| formula | space group | method | degree of transport spin polarisation [%] |
|---|---|---|---|
| Pa2O4F | R-3m | r2SCAN | 100 |
| Ag2AlF6 | P2_1/c | r2SCAN | -100 |
| RbCoPaS3 | Cmcm | r2SCAN | -100 |
| Cs3Rh2O6 | R-3 | r2SCAN | -100 |
| Rb3LiU2Se6 | C2/m | r²SCAN+rVV10 | 100 |
| EuCd(OH)2Cl2 | P3m1 | r2SCAN | -67 |